Simulation summary

At the r2SCANh level, scheelite-type YAsO4 shows a unit cell volume of 277.9 Å³ and a number of atoms in the cell of 24.

According to r²SCAN, SrScGa [P4/nmm, No. 129] has a unit cell volume of 172.0 Å³ and a number of atoms in the cell of 6.

According to r²SCAN, Nb3FeB7 [Cmcm, No. 63] has a unit cell volume of 397.8 Å³ and a number of atoms in the cell of 44.

At the OFR2 level, hcp Hf shows a unit cell volume (2 atoms) of 43.66 Å³ and a volume per atom of 21.83 Å³.

At the r2SCAN+rVV10 level, Li2CeN2 [P-3m1, No. 164] shows a unit cell volume of 59.75 Å³ and a number of formula units Z of 1.

At the WC level, GeTe2 [Fdd2] shows a volume of the unit cell of 2511 Å³, a number of formula units Z of 24 and a volume per atom of 34.88 Å³.

At the r²SCAN level, VNb5Sn2 [P-4m2] shows a unit cell volume of 144.9 Å³, a number of atoms in the cell of 8 and a volume per atom of 18.11 Å³.

At the DFT-LDA level, NaAg3TiSe4 [P-43m, No. 215] shows a volume of the unit cell (Z = 1) of 222.1 Å³.